First-principles data

DFT-r2SCAN gives a neutral vacancy on the Ca sublattice in Ba2CaB6O12 [R-3] (Ca-rich conditions) a change in net magnetic moment of 0.0 Bohr magnetons.
DFT-r2SCAN predicts that a neutral vacancy on the Ti sublattice in rubidium hexafluorotitanate [P6_3mc] (Ti-rich conditions) has a change in net magnetic moment of 0.0 Bohr magnetons.